r2SCAN run on HgZnSTe in Cm finished: unit cell volume (16 atoms) = 432.3 Å³
r²SCAN+D3(BJ)-ATM+SOC run on Ag2Cl3Cs in No. 71 finished: unit cell volume = 334.1 Å³, number of atoms in the cell = 12